Simulation summary

## cubic GeTe [Fm-3m]
r²SCAN results
unit-cell volume (8 atoms): 213.0 Å³